DFT results

| formula | symmetry | functional | absorptive part ε_2 of the interband dielectric function averaged from 800 to 2500 nm |
|---|---|---|---|
| La₃Ru₂Ga₄ | C2/m | r2SCAN meta-GGA | 39 |
| Sc₂Pd₂Sn | R3̄m | r2SCAN meta-GGA | 31 |